Calculations on HfCo6Ga6 (Immm, orthorhombic) with r2SCAN yield a B_0 of 154 GPa.
With HSE06, we obtain for the point defect Na_i in KNaS (Pnma, orthorhombic) a (0/+1) thermodynamic transition level above the valence band edge of 3.54 eV and a (0/+1) thermodynamic transition level below the conduction band edge of 0.07 eV.
Calculations on spinel Na2WO4 with r2SCAN yield a W 5d orbital occupancy per atom of 3.2, a normalized first moment of the occupied W 5d projected density of states about the VBM of -3.10 eV, an O 2p orbital occupancy per atom of 4.9 and a normalized first moment of the occupied O 2p projected density of states about the VBM of -1.50 eV.
Calculations on Na3Ca2BiO6 (Fddd, orthorhombic) with r2SCAN yield an elastic constant C11 of 145 GPa, an elastic constant C12 of 54.0 GPa, an elastic constant C13 of 43.9 GPa, an elastic constant C22 of 131 GPa, an elastic constant C23 of 47.5 GPa and an elastic constant C33 of 179 GPa.